Calculated properties

formula; symmetry; functional; energy of mixing from TiF2 and ZrF2 in the R3m structure [meV/atom]
ordered Zr0.25Ti0.75F2; R3m, #160; RPA@r2SCAN; 14.87